DFT results

compound & space group & functional & remark & net moment m per formula unit [μ_B] \\
\hline
Fe$_{5}$Si & P4/mmm & MS1 & - & 11.60 \\
CuCrO4 & Cmcm & HSE06 & other calculations of this phase find no net moment & 1.00 \\
Pu2Hg3Bi3 & Pmmm & r²SCAN & - & 0.00 \\
Fe2Ru9Cu & P4/mmm & r²SCAN & doubtful; another spin order may be lower & 0.63 \\
GdSnC & P4/nmm & PBEsol+SOC & another spin order may be lower & 6.71 \\
Er$_{5}$Pt$_{4}$ & R-3m & r²SCAN & 4f moments left out & 0.00 \\
ScPdAl & P-62m & r²SCAN & - & 0.00 \\
CsYSe$_{2}$ & R-3m & r2SCAN+rVV10 & - & 0.00 \\
CsRbSn2 & C2/c & r²SCAN & - & 0.00 \\
La$_{3}$Mn$_{2}$Sb$_{3}$O$_{14}$ & R-3m & BEEF-vdW & other calculations of this phase find no net moment & 10.00 \\
UAlSi & P6/mmm & r²SCAN & - & 0.00 \\
Cs$_{4}$FeO$_{2}$I$_{2}$ & Immm & r2SCAN+rVV10 & - & 0.00 \\
Na2NiC6 & P4/mmm & HSE06 & - & 0.00 \\
CaLa2IrO6 & R-3 & r²SCAN & - & 1.0 \\
KSb$_{3}$O$_{4}$Cl$_{2}$ & Amm2 & r2SCAN+rVV10 & - & 0.00 \\
WVS4 & R3m & PBE & another spin order may be lower & 0.76 \\
RuBC & P-6m2 & PBEsol & another spin order may be lower & 0.74 \\
In$_{5}$Sn$_{3}$ & Cmcm & r²SCAN & - & 0.00 \\
YFe2Sn2 & I4/mmm & r²SCAN & another spin order may be lower & 5.53 \\
Y$_{2}$Ni$_{12}$As$_{7}$ & P-6 & PBE & - & 0.00 \\
Ba$_{3}$AlO$_{5}$ & Pnma & r²SCAN & - & 0.00 \\
Ti$_{2}$NbC$_{2}$ & C2/c & r²SCAN & - & 0.00 \\
Ru$_{2}$AgGe & Fm-3m & r²SCAN & - & 1.3 \\
Mn$_{4}$Fe$_{8}$NiPd & C2 & PBEsol & doubtful; another spin order may be lower & 7.95 \\
(C$_{2}$NCl$_{3}$)$_{2}$(Cl$_{2}$) & C2/m & r2SCAN+D4 & - & 0.00 \\
Tl$_{2}$S & P6$_{3}$/mmc & r2SCAN+rVV10 & - & 0.00 \\
NaInO$_{2}$ & R-3m & r²SCAN & - & 0.00 \\
Sc$_{5}$ZrIn$_{4}$ & Pmmm & r²SCAN & - & 1.43 \\
PrMg$_{5}$Sb$_{4}$ & P-3m1 & r2SCAN+rVV10 & 4f moments left out & 0.00 \\
Si$_{2}$SeS$_{3}$ & C2 & r²SCAN & - & 0.00 \\
Co$_{2}$Cu$_{3}$ & R-3m & HSEsol & other calculations of this phase find no net moment & 4.15 \\
Ca$_{5}$In$_{2}$Te$_{3}$Cl$_{10}$ & R-3m & r2SCAN+rVV10 & - & 0.00 \\